Q: What does r2SCAN give for trigonal Al2CaSi2 (P-3m1)?
A: The vibrational entropy at 50 K is 5.5 J/(mol K), the vibrational entropy at 100 K is 28.5 J/(mol K), the vibrational entropy at 200 K is 80.5 J/(mol K), the vibrational entropy at 298 K is 121.5 J/(mol K), the vibrational entropy at 600 K is 203.0 J/(mol K) and the vibrational entropy at 1000 K is 265.0 J/(mol K).

Task: estimate the r2SCAN result for CuSeS (P2/m).
Answer: formation energy relative to the convex hull 56 meV per atom, E_coh 3.26 eV per atom, Fermi-level density of states 0.45 per eV per atom, band value of the electronic specific heat coefficient 3.18 mJ/(mol K²) and theoretical density 5.34 g cm⁻³

Q: What does PBEsol+DMFT give for a (100) slab of Ni2Si (~8 Å thick, outermost Ni replaced by Pt)?
A: The electronic specific heat coefficient Cel/T is 2.232 mJ/(mol K²).

Task: estimate the r2SCAN result for CaLa2Ag2Al7 (R-3m).
Answer: formation energy relative to the convex hull 21 meV per atom, E_coh 3.83 eV per atom, Fermi-level density of states 0.42 per eV per atom, band value of the electronic specific heat coefficient 11.9 mJ/(mol K²) and theoretical density 4.78 g cm⁻³

Task: estimate the r²SCAN+rVV10 result for orthorhombic Pu2PbKCl8 (Pmmm).
Answer: formation energy relative to the convex hull 62 meV per atom, E_coh 4.03 eV per atom, Fermi-level density of states 0.68 per eV per atom, band value of the electronic specific heat coefficient 19.2 mJ/(mol K²), theoretical density 5.14 g cm⁻³ and ΔEf with SOC -2.129 eV per atom

Task: estimate the r2SCAN result for orthorhombic Cu10HfSr (Pmmm).
Answer: formation energy relative to the convex hull 59 meV per atom, E_coh 3.96 eV per atom, Fermi-level density of states 0.46 per eV per atom, band value of the electronic specific heat coefficient 13.1 mJ/(mol K²), theoretical density 8.59 g cm⁻³ and ΔEf with SOC -0.032 eV per atom

Q: What does r2SCAN give for BaPt2B (Ima2)?
A: The formation energy relative to the convex hull is 0.0 meV per atom, the E_coh is 5.64 eV per atom, the Fermi-level density of states is 0.45 per eV per atom, the band value of the electronic specific heat coefficient is 4.28 mJ/(mol K²), the theoretical density is 10.64 g cm⁻³ and the ΔEf with SOC is -0.718 eV per atom.

Q: What does r²SCAN+rVV10 give for trigonal Sc2LiRb3Cl9 (P-3m1)?
A: The formation energy relative to the convex hull is 17 meV per atom, the E_coh is 4.00 eV per atom, the Fermi-level density of states is 0.29 per eV per atom, the band value of the electronic specific heat coefficient is 10.5 mJ/(mol K²) and the theoretical density is 2.91 g cm⁻³.